First-principles data

| Compound | Space group | Method | Radius of the exciton by the Wannier-Mott model [Å] | Binding energy of the exciton by the Wannier-Mott model [eV] |
|---|---|---|---|---|
| NaMgSb | P4/nmm | the Wannier-Mott model (on r2SCAN's masses and permittivity) | 22.2 | 0.043 |
| LiB6 | Cmmm | the Wannier-Mott model (on r2SCAN's masses and permittivity) | 14.2 | 0.063 |
| KGe2H | P3m1 | the Wannier-Mott model (on r2SCAN's masses and permittivity) | 83.4 | 0.010 |
| CuAlTe2 | I-42d | the Wannier-Mott model (on r2SCAN's masses and permittivity) | 44.9 | 0.019 |
| Zn2In2N3F | Pmc21 | the Wannier-Mott model (on r2SCAN's masses and permittivity) | 51.5 | 0.021 |
| LiZn4AsSe3 | P63mc | the Wannier-Mott model (on r2SCAN's masses and permittivity) | 42.3 | 0.023 |
| cubic antiperovskite Rb3AuO | - | the Wannier-Mott model (on r2SCAN's masses and permittivity) | 9.1 | 0.171 |
| 2H-WSe2 | - | the Wannier-Mott model (on r2SCAN's masses and permittivity) | 18.2 | 0.035 |
| Na2HgSnS4 | I-4 | the Wannier-Mott model (on r2SCAN's masses and permittivity) | 11.5 | 0.135 |
| Ga2Se5 | P21 | the Wannier-Mott model (on r2SCAN's masses and permittivity) | 10.5 | 0.101 |